Simulation summary

MoAmSr2O6 (P2_1/c, No. 14); r2SCAN+U; V/N 14.4 A^3/atom
Ba2LaTaO6 (C2/m), -0.5% uniaxial strain along [100]; CHGNet 0.3.0 (machine-learned potential); V/N 16.6 A^3/atom
CuCs2ICl6 (I4/mmm, No. 139); r2SCAN+rVV10; minimum Cu–Cl interatomic distance 2.21 angstrom; minimum I–Cl interatomic distance 2.52 angstrom; minimum Cs–Cl interatomic distance 3.81 angstrom
Zn (0001)/1L ZrS2 junction; r2SCAN+rVV10; unrelaxed work of separation W_sep 0.511 J/m²; vertical distance between the monolayer and the surface 2.893 angstrom; work function Φ of the contact 4.482 eV; ΔE_vac on adding the sheet 0.808 eV